r2SCAN+rVV10 run on Bi₄CdSr₄Zn in Cm finished: cell volume = 682.3 Å³, number of formula units Z = 2
PBEsol run on Cu3Au-type Pt₃Sc finished: cell volume (Z = 1) = 61.72 Å³
r2SCAN run on Cd₃GeS₆Sr in Cc finished: cell volume = 1131 Å³, number of formula units Z = 4
r2SCAN run on Ga₂PZr₆ in P-62m finished: cell volume (9 atoms) = 180.2 Å³
SCAN run on BaCaSi in P-62m finished: cell volume = 296.3 Å³, number of atoms in the cell = 9
r2SCAN+rVV10 run on Cd5S2Se2Te in R3m finished: cell volume (hexagonal axes, 30 atoms) = 844.3 Å³, volume per atom = 28.14 Å³
r2SCAN run on CsMo₂NdO₈ in P-3m1 finished: cell volume (12 atoms) = 268.6 Å³, volume per atom = 22.38 Å³
r2SCAN+rVV10 run on Cs6Ta5Nb(O2)F34 in P1 finished: cell volume = 833.8 Å³, number of formula units Z = 1, volume per atom = 17.37 Å³
PET-OMat-S (machine-learned potential) run on Fe₄TiY in F-43m finished: cell volume = 346.3 Å³, number of atoms in the cell = 24, volume per atom = 14.43 Å³
r2SCAN run on AgLa₈Mg₂ in C2/m finished: cell volume = 739.9 Å³, number of atoms in the cell = 22
r2SCAN run on Cu₂In in P-3m1 finished: cell volume (3 atoms) = 46.95 Å³
SevenNet-l3i5 (machine-learned potential) run on CrCuF₄ in Cmmm finished: cell volume (12 atoms) = 158.2 Å³, volume per atom = 13.18 Å³
MACE-MPA-0 (machine-learned potential) run on As₂Bi₃Ca₃PSSe₂ in P1 finished: cell volume = 323.0 Å³, number of atoms in the cell = 12
r2SCAN run on AsCMgSc₂ in P4/mmm finished: cell volume (Z = 1) = 84.16 Å³, volume per atom = 16.83 Å³
r2SCAN run on GeNi₃Ta₂ in P6₃/mmc finished: cell volume = 157.4 Å³, number of formula units Z = 2
r2SCAN run on Cu₂GeO₃ in Cc finished: cell volume (Z = 4) = 298.3 Å³
PBEsol run on Rb2LiRhBr6 in P-3m1 finished: cell volume (Z = 1) = 294.0 Å³
r2SCAN+SOC run on Mo₅Nb₃ in C2 finished: cell volume = 262.9 Å³, number of formula units Z = 2
AM05 run on TaRhRuCu in F-43m finished: cell volume = 222.8 Å³, number of atoms in the cell = 16
r2SCAN run on Mn₂V₅Zn₃ in P4/mmm finished: cell volume = 137.6 Å³, number of atoms in the cell = 10
rVV10 run on PtYb in Pm-3m finished: cell volume (Z = 1) = 42.45 Å³
r2SCAN run on Be₂LaPt₃ in Cmmm finished: cell volume (12 atoms) = 196.2 Å³
PBEsol run on D022 TaPt3 in I4/mmm finished: cell volume (8 atoms) = 123.0 Å³, volume per atom = 15.37 Å³
PET-OMAD-S (machine-learned potential) run on AlAs₂GaInP in Cm finished: cell volume = 568.0 Å³, number of formula units Z = 4
HSE06 run on GaMnNd₂O₆ in P2₁/c finished: cell volume (20 atoms) = 236.6 Å³
LDA run on Ge2C in I-4m2 finished: cell volume = 179.2 Å³, number of formula units Z = 4
r2SCAN run on B₄Be₂Mo₅ in Cmmm finished: cell volume = 224.4 Å³, number of formula units Z = 2
MACE-MPA-0 (machine-learned potential) run on AlB₂GaN₄ in Cm finished: cell volume (16 atoms) = 134.4 Å³
r2SCAN run on Al₂Cu in P4/mmm finished: cell volume (3 atoms) = 47.64 Å³, volume per atom = 15.88 Å³
WC run on CuTe in P6₃/mmc finished: cell volume = 297.6 Å³, number of atoms in the cell = 12
PBE+U run on B₄Gd₂Rh₂Ru₃ in Pbam finished: cell volume (22 atoms) = 285.1 Å³
r2SCAN run on Fe3Ga2Sn in P-6m2 finished: cell volume = 95.88 Å³, number of formula units Z = 1